Calculated properties

Task: estimate the r2SCAN with HSE06 band edges result for chlorine at the oxygen position in Au2O4Sr (space group I41/a, no. 88).
Answer: ZPL position for hole capture by a center of charge 0 2.36 eV, lattice relaxation energy for hole capture by the 0 charge state 0.30 eV, ⟨ħω⟩ (h⁺ capture, initial q = 0) 55 meV, lower-bound Huang-Rhys factor for capture of a hole by the defect with charge 0 5.5 and photoluminescence peak energy for radiative recombination of a valence-band hole with the defect in charge state 0 2.06 eV

Task: estimate the r2SCAN with HSE06 band edges result for a copper interstitial in PdSO4 (palladium(II) sulfate) (space group C2/c, no. 15) (remark: further charges may be stable).
Answer: ZPL position for hole capture by a center of charge 0 1.88 eV, lattice relaxation energy for hole capture by the 0 charge state 0.68 eV, ⟨ħω⟩ (h⁺ capture, initial q = 0) 71 meV, lower-bound Huang-Rhys factor for capture of a hole by the defect with charge 0 9.5, classical nonradiative hole-trapping barrier (defect charge 0 before capture) 0.53 eV and photoluminescence peak energy for radiative recombination of a valence-band hole with the defect in charge state 0 1.20 eV

Task: estimate the r2SCAN+rVV10 with HSE06 band edges result for nitrogen at the selenium position in Ba2P2Se6 (barium hexaselenohypodiphosphate) (space group P21/c, no. 14) (site 4e at 0.15 0.2 0.96).
Answer: zero-phonon line energy E_ZPL for capture of an electron by the defect with charge 0 2.23 eV, Franck–Condon relaxation energy on electron trapping by the 0 charge state 0.79 eV, mean phonon energy E_ph for capture of an electron by the 0 charge state 40 meV, classical electron capture barrier ΔE_b (initial charge 0) 0.66 eV, emission peak energy for radiative electron capture in charge state 0 1.44 eV and 300 K emission peak width (FWHM) for capture of a CBM electron by the 0 charge state 0.52 eV

Q: What does r2SCAN with HSE06 band edges give for beryllium at the aluminum position in cordierite (Al4Mg2O18Si5) (site 8k at 0.25 0.25 0.25) (remark: further charges may be stable)?
A: The zero-phonon line energy E_ZPL for capture of an electron by the defect with charge 0 is 4.47 eV, the Franck–Condon relaxation energy on electron trapping by the 0 charge state is 1.47 eV, the mean phonon energy E_ph for capture of an electron by the 0 charge state is 89 meV, the lower bound on the HR factor for electron capture at charge 0 is 16.5, the classical electron capture barrier ΔE_b (initial charge 0) is 1.53 eV and the emission peak energy for radiative electron capture in charge state 0 is 3.00 eV.

Task: estimate the r2SCAN with HSE06 band edges result for interstitial H in LiNbO2 (space group P63/mmc).
Answer: ZPL position for hole capture by a center of charge 0 1.50 eV, lattice relaxation energy for hole capture by the 0 charge state 0.39 eV, ⟨ħω⟩ (h⁺ capture, initial q = 0) 72 meV, lower-bound Huang-Rhys factor for capture of a hole by the defect with charge 0 5.4, classical nonradiative hole-trapping barrier (defect charge 0 before capture) 0.80 eV and photoluminescence peak energy for radiative recombination of a valence-band hole with the defect in charge state 0 1.12 eV

Task: estimate the HSE06 result for antisite phosphorus on the gallium sublattice in ordered Ga0.75Al0.25P (space group P-43m, no. 215).
Answer: ZPL position for hole capture by a center of charge +1 1.21 eV, lattice relaxation energy for hole capture by the +1 charge state 0.28 eV, ⟨ħω⟩ (h⁺ capture, initial q = +1) 40 meV, lower-bound Huang-Rhys factor for capture of a hole by the defect with charge +1 6.9, classical nonradiative hole-trapping barrier (defect charge +1 before capture) 0.79 eV and photoluminescence peak energy for radiative recombination of a valence-band hole with the defect in charge state +1 0.93 eV

Q: What does r2SCAN with HSE06 band edges give for the zirconium vacancy in Ba2O6PtZr (space group Fm-3m, no. 225) (remark: further charges may be stable)?
A: The zero-phonon line energy E_ZPL for capture of an electron by the defect with charge -3 is 2.12 eV, the Franck–Condon relaxation energy on electron trapping by the -3 charge state is 0.59 eV, the mean phonon energy E_ph for capture of an electron by the -3 charge state is 75 meV, the lower bound on the HR factor for electron capture at charge -3 is 7.9, the classical electron capture barrier ΔE_b (initial charge -3) is 0.98 eV and the emission peak energy for radiative electron capture in charge state -3 is 1.52 eV.

Task: estimate the r2SCAN with HSE06 band edges result for lithium at the silicon position in zinc-blende silicon carbide (remark: further charges may be stable).
Answer: ZPL position for hole capture by a center of charge -1 1.42 eV, lattice relaxation energy for hole capture by the -1 charge state 0.35 eV, ⟨ħω⟩ (h⁺ capture, initial q = -1) 71 meV, lower-bound Huang-Rhys factor for capture of a hole by the defect with charge -1 4.9, classical nonradiative hole-trapping barrier (defect charge -1 before capture) 0.81 eV and photoluminescence peak energy for radiative recombination of a valence-band hole with the defect in charge state -1 1.07 eV

Task: estimate the r2SCAN+rVV10 with HSE06 band edges result for antisite silicon on the copper sublattice in stannite-type CdCu2SiTe4.
Answer: ZPL position for hole capture by a center of charge 0 1.04 eV, lattice relaxation energy for hole capture by the 0 charge state 0.15 eV, ⟨ħω⟩ (h⁺ capture, initial q = 0) 19 meV, lower-bound Huang-Rhys factor for capture of a hole by the defect with charge 0 7.7, classical nonradiative hole-trapping barrier (defect charge 0 before capture) 1.37 eV and photoluminescence peak energy for radiative recombination of a valence-band hole with the defect in charge state 0 0.90 eV

Q: What does r2SCAN+rVV10 with HSE06 band edges give for the aluminum self-interstitial in Al2BaTe4 (space group P4/nbm, no. 125) (remark: further charges may be stable)?
A: The zero-phonon line energy E_ZPL for capture of an electron by the defect with charge +2 is 2.03 eV, the Franck–Condon relaxation energy on electron trapping by the +2 charge state is 0.54 eV, the mean phonon energy E_ph for capture of an electron by the +2 charge state is 22 meV, the lower bound on the HR factor for electron capture at charge +2 is 23.9, the classical electron capture barrier ΔE_b (initial charge +2) is 1.05 eV and the emission peak energy for radiative electron capture in charge state +2 is 1.50 eV.

Q: What does r2SCAN with HSE06 band edges give for antisite iridium on the gallium sublattice in BiGaIr2S6 (space group P21/m, no. 11) (remark: further charges may be stable)?
A: The ZPL position for hole capture by a center of charge -2 is 1.05 eV, the lattice relaxation energy for hole capture by the -2 charge state is 0.28 eV, the ⟨ħω⟩ (h⁺ capture, initial q = -2) is 17 meV, the lower-bound Huang-Rhys factor for capture of a hole by the defect with charge -2 is 16.8, the classical nonradiative hole-trapping barrier (defect charge -2 before capture) is 0.52 eV and the photoluminescence peak energy for radiative recombination of a valence-band hole with the defect in charge state -2 is 0.77 eV.

Q: What does r2SCAN+rVV10 with HSE06 band edges give for the cesium self-interstitial in CsCdBr3 (caesium cadmium bromide) (space group P63/mmc, no. 194) (remark: further charges may be stable)?
A: The ZPL position for hole capture by a center of charge 0 is 2.92 eV, the lattice relaxation energy for hole capture by the 0 charge state is 1.20 eV, the ⟨ħω⟩ (h⁺ capture, initial q = 0) is 14 meV, the lower-bound Huang-Rhys factor for capture of a hole by the defect with charge 0 is 87.7, the classical nonradiative hole-trapping barrier (defect charge 0 before capture) is 0.62 eV and the photoluminescence peak energy for radiative recombination of a valence-band hole with the defect in charge state 0 is 1.72 eV.

Q: What does r2SCAN with HSE06 band edges give for palladium at the lanthanum position in hexagonal lanthanum(III) oxide (remark: further charges may be stable)?
A: The ZPL position for hole capture by a center of charge -3 is 3.12 eV, the lattice relaxation energy for hole capture by the -3 charge state is 1.05 eV, the ⟨ħω⟩ (h⁺ capture, initial q = -3) is 37 meV, the lower-bound Huang-Rhys factor for capture of a hole by the defect with charge -3 is 28.2, the classical nonradiative hole-trapping barrier (defect charge -3 before capture) is 1.01 eV and the photoluminescence peak energy for radiative recombination of a valence-band hole with the defect in charge state -3 is 2.07 eV.

Q: What does r2SCAN+rVV10 with HSE06 band edges give for Si on As's site in InAsS4 (space group I-4)?
A: The zero-phonon line energy E_ZPL for capture of an electron by the defect with charge 0 is 2.05 eV, the Franck–Condon relaxation energy on electron trapping by the 0 charge state is 0.72 eV, the mean phonon energy E_ph for capture of an electron by the 0 charge state is 30 meV, the lower bound on the HR factor for electron capture at charge 0 is 24.0, the classical electron capture barrier ΔE_b (initial charge 0) is 0.61 eV and the emission peak energy for radiative electron capture in charge state 0 is 1.32 eV.

Q: What does DD-RSH-CAM give for zirconium at the gallium position in GaAs (gallium(III) arsenide)?
A: The ZPL position for hole capture by a center of charge 0 is 1.17 eV, the lattice relaxation energy for hole capture by the 0 charge state is 0.12 eV, the photoluminescence peak energy for radiative recombination of a valence-band hole with the defect in charge state 0 is 1.06 eV and the luminescence band width at 300 K for capture of a hole by the defect with charge 0 is 0.18 eV.

Q: What does HSE06 give for the titanium self-interstitial in ordered Hf0.75Ti0.25O2 (space group P-1, no. 2)?
A: The zero-phonon line energy E_ZPL for capture of an electron by the defect with charge +4 is 2.61 eV, the Franck–Condon relaxation energy on electron trapping by the +4 charge state is 1.13 eV, the mean phonon energy E_ph for capture of an electron by the +4 charge state is 74 meV, the emission peak energy for radiative electron capture in charge state +4 is 1.48 eV and the 300 K emission peak width (FWHM) for capture of a CBM electron by the +4 charge state is 0.72 eV.

Q: What does HSE06 give for nitrogen at the oxygen position in magnesium aluminum oxide spinel?
A: The zero-phonon line energy E_ZPL for capture of an electron by the defect with charge 0 is 4.44 eV, the Franck–Condon relaxation energy on electron trapping by the 0 charge state is 1.55 eV, the mean phonon energy E_ph for capture of an electron by the 0 charge state is 79 meV, the lower bound on the HR factor for electron capture at charge 0 is 19.6, the classical electron capture barrier ΔE_b (initial charge 0) is 1.34 eV and the emission peak energy for radiative electron capture in charge state 0 is 2.88 eV.

Q: What does r2SCAN+rVV10 with HSE06 band edges give for manganese at the magnesium position in Al2Mg2Se5 (space group P-3m1, no. 164)?
A: The zero-phonon line energy E_ZPL for capture of an electron by the defect with charge +1 is 1.57 eV, the Franck–Condon relaxation energy on electron trapping by the +1 charge state is 0.44 eV, the mean phonon energy E_ph for capture of an electron by the +1 charge state is 28 meV, the lower bound on the HR factor for electron capture at charge +1 is 15.3 and the emission peak energy for radiative electron capture in charge state +1 is 1.14 eV.

Task: estimate the r2SCAN+rVV10 with HSE06 band edges result for nickel at the bismuth position in skippenite (Bi2Se2Te) (space group R-3m, no. 166) (remark: further charges may be stable).
Answer: zero-phonon line energy E_ZPL for capture of an electron by the defect with charge +1 0.96 eV, Franck–Condon relaxation energy on electron trapping by the +1 charge state 0.31 eV, mean phonon energy E_ph for capture of an electron by the +1 charge state 13 meV, lower bound on the HR factor for electron capture at charge +1 23.4, classical electron capture barrier ΔE_b (initial charge +1) 0.34 eV and emission peak energy for radiative electron capture in charge state +1 0.65 eV

Q: What does r2SCAN with HSE06 band edges give for chlorine at the oxygen position in high-temperature clinoenstatite (magnesium metasilicate) (space group C2/c, no. 15) (site 8f at 0.12 0.25 0.16) (remark: further charges may be stable)?
A: The ZPL position for hole capture by a center of charge -1 is 5.23 eV, the lattice relaxation energy for hole capture by the -1 charge state is 1.90 eV, the ⟨ħω⟩ (h⁺ capture, initial q = -1) is 81 meV, the lower-bound Huang-Rhys factor for capture of a hole by the defect with charge -1 is 23.3, the classical nonradiative hole-trapping barrier (defect charge -1 before capture) is 1.46 eV and the photoluminescence peak energy for radiative recombination of a valence-band hole with the defect in charge state -1 is 3.33 eV.

Task: estimate the r2SCAN with HSE06 band edges result for fluorine at the oxygen position in delafossite CuO2Y (space group R-3m, no. 166) (remark: further charges may be stable).
Answer: ZPL position for hole capture by a center of charge 0 2.49 eV, lattice relaxation energy for hole capture by the 0 charge state 0.87 eV, ⟨ħω⟩ (h⁺ capture, initial q = 0) 40 meV, classical nonradiative hole-trapping barrier (defect charge 0 before capture) 0.77 eV, photoluminescence peak energy for radiative recombination of a valence-band hole with the defect in charge state 0 1.63 eV and luminescence band width at 300 K for capture of a hole by the defect with charge 0 0.54 eV

Task: estimate the r2SCAN with HSE06 band edges result for F on O's site in La2SiO5 (space group C2/c) (site 4e at 0 0.25 0.25).
Answer: ZPL position for hole capture by a center of charge 0 4.97 eV, ⟨ħω⟩ (h⁺ capture, initial q = 0) 48 meV and photoluminescence peak energy for radiative recombination of a valence-band hole with the defect in charge state 0 4.05 eV

Task: estimate the r2SCAN+rVV10 with HSE06 band edges result for the aluminum vacancy in Al4Se7Sn (space group Pc, no. 7) (site 2a at 0.5 0.07 0.0).
Answer: zero-phonon line energy E_ZPL for capture of an electron by the defect with charge -2 1.27 eV, Franck–Condon relaxation energy on electron trapping by the -2 charge state 0.56 eV, mean phonon energy E_ph for capture of an electron by the -2 charge state 24 meV, lower bound on the HR factor for electron capture at charge -2 23.5, classical electron capture barrier ΔE_b (initial charge -2) 0.23 eV and emission peak energy for radiative electron capture in charge state -2 0.72 eV

Task: estimate the r2SCAN with HSE06 band edges result for sulfur at the fluorine position in rutile-type zinc difluoride (remark: further charges may be stable).
Answer: ZPL position for hole capture by a center of charge -1 3.66 eV, lattice relaxation energy for hole capture by the -1 charge state 1.68 eV, ⟨ħω⟩ (h⁺ capture, initial q = -1) 30 meV, lower-bound Huang-Rhys factor for capture of a hole by the defect with charge -1 56.0, classical nonradiative hole-trapping barrier (defect charge -1 before capture) 0.58 eV and photoluminescence peak energy for radiative recombination of a valence-band hole with the defect in charge state -1 1.98 eV

Task: estimate the r2SCAN with HSE06 band edges result for interstitial Si in Lu2SiO5 (space group P21/c).
Answer: ZPL position for hole capture by a center of charge +1 4.19 eV, lattice relaxation energy for hole capture by the +1 charge state 1.05 eV, ⟨ħω⟩ (h⁺ capture, initial q = +1) 83 meV, classical nonradiative hole-trapping barrier (defect charge +1 before capture) 2.33 eV, photoluminescence peak energy for radiative recombination of a valence-band hole with the defect in charge state +1 3.13 eV and luminescence band width at 300 K for capture of a hole by the defect with charge +1 0.73 eV

Task: estimate the HSE06 result for interstitial Au in Si2ON2 (space group Cmc21) (remark: further charges may be stable).
Answer: ZPL position for hole capture by a center of charge 0 3.68 eV, lattice relaxation energy for hole capture by the 0 charge state 1.11 eV, ⟨ħω⟩ (h⁺ capture, initial q = 0) 68 meV, lower-bound Huang-Rhys factor for capture of a hole by the defect with charge 0 16.4, classical nonradiative hole-trapping barrier (defect charge 0 before capture) 1.49 eV and photoluminescence peak energy for radiative recombination of a valence-band hole with the defect in charge state 0 2.57 eV

Q: What does r2SCAN+rVV10 with HSE06 band edges give for S on Sb's site in Sb2S3 (space group P-1) (site 2i at 0.06 0.14 0.15) (remark: further charges may be stable)?
A: The zero-phonon line energy E_ZPL for capture of an electron by the defect with charge +1 is 1.23 eV, the Franck–Condon relaxation energy on electron trapping by the +1 charge state is 0.82 eV, the mean phonon energy E_ph for capture of an electron by the +1 charge state is 17 meV, the lower bound on the HR factor for electron capture at charge +1 is 48.2 and the classical electron capture barrier ΔE_b (initial charge +1) is 0.05 eV.

Task: estimate the r2SCAN+rVV10 with HSE06 band edges result for vanadium at the tin position in AsCd2P3Sn2 (space group C2, no. 5).
Answer: ZPL position for hole capture by a center of charge -1 0.67 eV, lattice relaxation energy for hole capture by the -1 charge state 0.10 eV, photoluminescence peak energy for radiative recombination of a valence-band hole with the defect in charge state -1 0.56 eV and luminescence band width at 300 K for capture of a hole by the defect with charge -1 0.17 eV

Q: What does r2SCAN with HSE06 band edges give for antimony at the germanium position in alpha-quartz germanium oxide?
A: The ZPL position for hole capture by a center of charge 0 is 3.81 eV, the lattice relaxation energy for hole capture by the 0 charge state is 1.05 eV, the ⟨ħω⟩ (h⁺ capture, initial q = 0) is 82 meV, the lower-bound Huang-Rhys factor for capture of a hole by the defect with charge 0 is 12.9 and the photoluminescence peak energy for radiative recombination of a valence-band hole with the defect in charge state 0 is 2.75 eV.

Task: estimate the r2SCAN with HSE06 band edges result for the selenium self-interstitial in BeCdSe2 (space group Pna21, no. 33).
Answer: zero-phonon line energy E_ZPL for capture of an electron by the defect with charge +1 2.29 eV, Franck–Condon relaxation energy on electron trapping by the +1 charge state 0.54 eV, emission peak energy for radiative electron capture in charge state +1 1.75 eV and 300 K emission peak width (FWHM) for capture of a CBM electron by the +1 charge state 0.41 eV

Task: estimate the r2SCAN+rVV10 with HSE06 band edges result for the tellurium self-interstitial in ordered CdTe0.75Se0.25 (space group P-43m, no. 215).
Answer: zero-phonon line energy E_ZPL for capture of an electron by the defect with charge +1 1.15 eV, Franck–Condon relaxation energy on electron trapping by the +1 charge state 0.26 eV, mean phonon energy E_ph for capture of an electron by the +1 charge state 15 meV, lower bound on the HR factor for electron capture at charge +1 16.8, classical electron capture barrier ΔE_b (initial charge +1) 0.78 eV and emission peak energy for radiative electron capture in charge state +1 0.90 eV

Q: What does r2SCAN+rVV10 with HSE06 band edges give for barium at the potassium position in antifluorite potassium chloroplatinate (space group Fm-3m, no. 225) (remark: further charges may be stable)?
A: The ZPL position for hole capture by a center of charge 0 is 2.15 eV, the lattice relaxation energy for hole capture by the 0 charge state is 0.94 eV, the ⟨ħω⟩ (h⁺ capture, initial q = 0) is 27 meV, the lower-bound Huang-Rhys factor for capture of a hole by the defect with charge 0 is 35.1, the classical nonradiative hole-trapping barrier (defect charge 0 before capture) is 0.40 eV and the photoluminescence peak energy for radiative recombination of a valence-band hole with the defect in charge state 0 is 1.22 eV.